- Cl8 Cu2 Ni1 Rb1 in #147: r²SCAN+U+rVV10 DOS at the Fermi level 0.48 per eV per atom
- wurtzite-stannite copper zinc silicon selenide: HSE06 V/N 22 Å3/atom
- TiMnIrSn in F-43m, neutral Ir-on-Mn antisite, 32-atom cell: LAK (remark: doubtful) net spin magnetic moment per cell 21.91 μ_B
- LaPt2GaSi in P4/nmm: r2SCAN DOS at the Fermi level 0.52 per eV per atom
- Al1 W2 in #139: r2SCAN ρ 14.05 g/cc, E$_{compound}$ − E$_{competing}$ phases 117 meV atom⁻¹, cohesive energy 6.49 eV atom⁻¹, N(E$_F$) 0.74 per eV per atom
- BiTaO4 in I41/a: r2SCAN n(Bi 6s) per atom summed over filled states 1.8, normalized first moment of the occupied Bi 6s projected density of states about the VBM -7.96 eV, n(Bi 6p) per atom summed over filled states 1.1, normalized first moment of the occupied Bi 6p projected density of states about the VBM -4.40 eV, n(Ta 5d) per atom summed over filled states 2.4, normalized first moment of the occupied Ta 5d projected density of states about the VBM -3.88 eV
- LaZrSn in P4/nmm: r2SCAN n(Sn 5s) per atom summed over filled states 1.3, tin 5s band centre (filled states only, Fermi level at zero) -7.18 eV, n(Sn 5p) per atom summed over filled states 3.1, tin 5p band centre (filled states only, Fermi level at zero) -1.85 eV
- O5 Pr9 Sb5 in #85: r²SCAN+rVV10 elastic shear modulus 38.4 GPa, E-modulus 98.9 GPa, Poisson's ratio 0.29, ρ 6.63 g/cc, hydrostatic bulk modulus 78.3 GPa, universal elastic anisotropy index 1.1
- RbGaSbH in P3m1: AFQMC cohesive energy 2.638 eV atom⁻¹
- SrAg2SiSe2S2 in C2: r2SCAN hole effective mass at 20 degrees from the crystallographic c direction 0.30 m₀, hole effective mass at 20° from the normal to the bc plane 0.39 m₀, hole eff. mass (b direction) 0.73 m₀
- Zr3C2 in Fddd: r2SCAN worst-axis ρ$_{0λ}$ 41.4 ×10⁻¹⁶ Ω m²
- As2 Ba1 Ca1 Cd1(010) slab in #36, 8.8 Å film: r2SCAN surface electron affinity χ 1.7 eV